DFT results

## C13H9ClN4OS in P-1, #2
r²SCAN+rVV10 results
electrons per atom (filled shells, C 2p): 2.6
band centre from the valence band top (filled shells, C 2p): -5.06 eV
electrons per atom (filled shells, H 1s): 0.7
band centre from the valence band top (filled shells, H 1s): -5.81 eV
electrons per atom (filled shells, O 2p): 4.0
band centre from the valence band top (filled shells, O 2p): -6.14 eV

## InIrO6Sr2 in C2/m, #12
r2SCAN meta-GGA results
volume: 13.1 Å³ per atom

## TeSe2 in R-3m
r²SCAN+rVV10 results
electron mass (in the ab plane): 0.098 m_e
electron mass (along c): 0.12 m_e

## KPdCl3 in C2/m
HSE06 hybrid DFT results
calculated band gap: 3.07 eV

## CaPd4Sc2Zn in R-3m, #166
r2SCAN meta-GGA results
field gradient Vzz (Ca): -0.18 ×10²¹ V/m²
field gradient's asymmetry (Ca): 0.00
quadrupole coupling size (Ca): 0.182 MHz
highest NQR line (Ca): 0.039 MHz
field gradient Vzz (Sc): 2.58 ×10²¹ V/m²
field gradient's asymmetry (Sc): 0.00

## TlHg2UCl6 in Fm-3m
r²SCAN+U results
field gradient Vzz (Tl): -0.022 ×10²¹ V/m²
field gradient's asymmetry (Tl): 0.00
field gradient Vzz (Hg): 0.00 ×10²¹ V/m²
field gradient Vzz (U): 0.00 ×10²¹ V/m²
field gradient Vzz (Cl): 7.29 ×10²¹ V/m²
field gradient's asymmetry (Cl): 0.00

## BaLi2MnO8V2 in P-3, #147, at T = 300 K
r²SCAN+U results
lattice thermal conductivity: 3.1 W/(m K)
isotopically pure lattice thermal conductivity: 3.1 W/(m K)
lattice thermal conductivity in 100 nm grains: 2.3 W/(m K)
lattice thermal diffusivity: 1.3 mm²/s
isochoric heat capacity: 2.49 MJ/(m³ K)
heat capacity weighted anharmonic linewidth percent of frequency: 2.3

## V2Cr8Fe in C2/m
r2SCAN meta-GGA results
field gradient Vzz (V): -1.02 ×10²¹ V/m²
field gradient's asymmetry (V): 0.76
quadrupole coupling size (V): 1.28 MHz
highest NQR line (V): 0.258 MHz
field gradient Vzz (Fe): 1.35 ×10²¹ V/m²
field gradient's asymmetry (Fe): 0.24

## Si64Zr in P-43m, #215
r2SCAN meta-GGA results
field gradient Vzz (Zr): 0.00 ×10²¹ V/m²

## Y5Sn3/6H-SiC (000-1) stack
r2SCAN meta-GGA results
interface energy: 1.55 J/m²

## As2C2HfZr3 in P3m1, #156
MACE-MPA-0 (machine-learned potential) results
shear modulus (Hill average): 80.58 GPa
Young's modulus (Hill average): 202.9 GPa
elastic constant C11: 220.6 GPa
elastic constant C12: 70.76 GPa
elastic constant C13: 110.8 GPa
elastic constant C33: 250.8 GPa

## Na3Se6UY2 in C2/m, #12
r²SCAN+rVV10 results
mean Bader charge (Na): 0.86 e
mean Bader charge (Y): 1.96 e
mean Bader charge (U): 1.84 e
mean Bader charge (Se): -1.39 e

## delafossite CuGaO2 in R-3m, (10-10) surface, 6.0 Å film
HSE06 hybrid DFT results
remark: doubtful
work function: 6.09 eV

## Ca3Li2NpO6 in C2/m, #12
r2SCAN meta-GGA results
net magnetic moment: 0.00 μB per atom

## melilite-type Be2GeO7Sm2, at T = 600 K
r2SCAN meta-GGA results
cubic forces at classical thermal displacements percent of harmonic: 22
four phonon percent of heat carrying phonons scattering: 9
tunnelling percent of conductivity: 17

## Ga3LaZn in I-4m2, #119, [100], [001] shear strain component = +5.4%
r2SCAN meta-GGA results
mean distance to the nearest neighbour: 2.649 Å
shortest distance from La to its first shell of neighbours: 3.227 Å
longest distance from La to its first shell of neighbours: 3.599 Å